DFT results

crystal; symmetry; system; theory; remark; result
Sn4SbTe5; No. 87; -; r2SCAN+rVV10; -; DOS at EF with SOC 0.47 per eV per atom
V2Co3Pt; C2; -; PBEsol; -; V/N 11.8 Å³/atom
AgAlTe2(101) deposited on ZnSnSb2(101), coincidence cell 2; -; -; r2SCAN+rVV10 with HSE06 band edges; this method missed its lab check; "ΔEv (AgAlTe2 relative to ZnSnSb2) -0.63 eV; ΔEc (AgAlTe2 relative to ZnSnSb2) 0.97 eV"
CH3CoNa3O7P2; P21/m; (110) surface, ending in H over NaO (out of NaHO2) and O, from the bulk band edges; HSE06; -; surface EA 0.52 eV
Rh6Zn2B (rhodium zinc boride); No. 225; -; r2SCAN; -; "Rh-4d N(EF) per eV per Rh atom 0.85; Zn-3d N(EF) per eV per Zn atom 0.028; B-2p N(EF) per eV per B atom 0.14"
MnP-type palladium monosilicide; -; at 1.5 GPa; r2SCAN; -; "longest center-to-vertex distance in the Pd coordination polyhedron 2.901 Å; ΔV/V -0.896 %"
SiSb; No. 12; temperature: 300; Boltzmann equation in PET-MAD, on a structure that the potential relaxed and DFT didn't; -; "isotropic average of the lattice thermal conductivity κl at 300 K from MLP-based BTE calculations 14.32 W/m·K; largest principal value of the lattice thermal conductivity tensor at 300 K (machine learning interatomic potential, phonon BTE) 30.48 W/m·K; κL along the lowest-κ direction at 300 K (MLIP, BTE) 0.68 W/m·K; ratio of κL along the most conductive direction to that along the least conductive at 300 K (Boltzmann transport, ML interatomic potential) 44.65; κL,avg (300 K, isotopically pure, BTE, MLIP) 14.64 W/m·K; average phonon linewidth-to-frequency ratio at 300 K from the Boltzmann transport equation with a machine-learned interatomic potential 0.40 %"
Zr2MnIr4Si3 (zirconium manganese iridium silicide); No. 115; Mössbauer hyperfine parameters of 193Ir; r2SCAN; -; average isomer shift relative to Ir metal 0.79 mm/s
double perovskite Rb2NaInF6; -; -; HSE06; -; computed band gap 7.78 eV
Ir4Au2B3 (iridium gold boride); No. 38; -; r2SCAN; -; "5d-projected electron count per Ir site in the occupied bands 7.8; band center ε_5d − EF of occupied Ir states -3.76 eV; 5d-projected electron count per Au site in the occupied bands 9.7; band center ε_5d − EF of occupied Au states -4.25 eV; 2p-projected electron count per B site in the occupied bands 2.5; band center ε_2p − EF of occupied B states -5.31 eV"
ordered GaSe0.75S1.25; No. 1; -1.2% biaxial strain in the (001) plane; PBEsol; -; lowest optical phonon frequency at Γ (imaginary shown as negative) 51.14 cm-1
CoPtGeAs; No. 156; -; r2SCAN; -; "mean Bader atomic volume of cobalt 11.0 Å^3; mean Bader atomic volume of platinum 19.3 Å^3; mean Bader atomic volume of germanium 14.2 Å^3; mean Bader atomic volume of arsenic 16.4 Å^3"